Crystal; Space group; Theory; Remark; Result
Sr3MoTe5; P63/mcm; r²SCAN; -; "cell volume 563.6 Å³; number of formula units Z 2"
Sc4Mn2Cu3C3; C2/c; r²SCAN; -; unit cell volume (Z = 4) 672.5 Å³
Mg2Ta2O5; Im-3m; r²SCAN; -; "unit cell volume 585.9 Å³; number of atoms in the cell 54; volume per atom 10.85 Å³"
Zr4TiN5; R-3m; GGA-PBEsol; -; "unit cell volume (hexagonal axes) 339.0 Å³; number of atoms in the cell 30"
HfTaF6; Fm-3m; GGA-PBEsol; doubtful: a missing or small moment may come from starting with too little spin, or none; "volume of the unit cell 557.7 Å³; number of atoms in the cell 32"
AgAuS; I41/amd; r²SCAN; -; "conventional cell volume 607.7 Å³; number of formula units Z 8"
Zn2SeTe; I-42d; r²SCAN; -; volume of the unit cell (16 atoms) 408.1 Å³
PtCuAl2; P4/mmm; GGA-PBE; -; "cell volume 56.49 Å³; number of formula units Z 1; volume per atom 14.12 Å³"
Ti2Te3Se; Pm; r2SCAN+rVV10; -; "cell volume V 157.4 Å³; number of formula units Z 1"
Na4In2PSb; Amm2; HSE12s; -; unit cell volume (16 atoms) 424.3 Å³
LuScO2; R-3m; r²SCAN; -; "unit-cell volume (hexagonal axes) 190.3 Å³; number of formula units Z 3"
Y2RuCl2; R-3m; r2SCAN+rVV10; -; "conventional cell volume (hexagonal axes, 15 atoms) 355.8 Å³; volume per atom 23.72 Å³"
Ta3Al2SiC5; P1; RPBE; -; "volume of the conventional unit cell (11 atoms) 124.8 Å³; volume per atom 11.34 Å³"
Sr2CaAmO6; P2_1/c; r²SCAN; -; unit cell volume (Z = 2) 299.4 Å³
CsSiI3; R3m; r²SCAN; -; volume of the unit cell (hexagonal axes, 15 atoms) 650.5 Å³
Ta4IrMg3; Pmmm; HSE; -; unit cell volume (8 atoms) 139.8 Å³
MnPtAgGa; F-43m; GGA-PBEsol; -; "unit cell volume 238.8 Å³; number of formula units Z 4"
Cs4Pb8Sn; I4mm; r2SCAN+rVV10; -; "unit-cell volume (Z = 2) 1170 Å³; volume per atom 45.01 Å³"
BaCdAl; I4/mmm; r²SCAN; -; volume of the unit cell (Z = 4) 376.7 Å³
Mn4Ni2Al3; I4/mmm; r²SCAN; -; unit cell volume (18 atoms) 232.2 Å³
Ga2PAs; Pmc21; GGA-PBE; -; "volume of the unit cell 177.8 Å³; number of formula units Z 2"
TiPb2S3Se3; P3m1; vdW-DF3-opt1; -; "volume of the conventional unit cell (9 atoms) 208.7 Å³; volume per atom 23.19 Å³"
K2NaYb3S6; C2/m; SevenNet-l3i5 (machine-learned potential); -; "unit cell volume (24 atoms) 626.7 Å³; volume per atom 26.11 Å³"
Pd2Ge; Pnma; r2SCAN+rVV10; -; unit cell volume (12 atoms) 179.8 Å³
Cu10Al11SiO23(OH); Pm; r2SCAN+U+rVV10; -; "unit cell volume 455.0 Å³; number of formula units Z 1"
Ni2PdIn; P4/mmm; OFR2; -; "volume of the conventional unit cell (4 atoms) 54.58 Å³; volume per atom 13.64 Å³"
L12 Ag3Au; Pm-3m; r²SCAN; -; "volume of the unit cell 69.35 Å³; number of formula units Z 1"
BiYO3; R-3; r2SCAN+D3(BJ); -; "cell volume V (hexagonal axes, Z = 6) 456.4 Å³; volume per atom 15.21 Å³"
TaNbAs2; Pc; r²SCAN; -; "unit cell volume 139.8 Å³; number of atoms in the cell 8"
K2AlF5; P4/mmm; GGA-PBEsol; -; unit cell volume (8 atoms) 129.0 Å³
HfZrSn2As2; P4mm; PET-OMAD-S (machine-learned potential); -; "unit cell volume 126.4 Å³; number of formula units Z 1; volume per atom 21.07 Å³"
Sn7Ge; P-43m; PBE+D3(BJ); -; "unit-cell volume 273.3 Å³; number of atoms in the cell 8; volume per atom 34.16 Å³"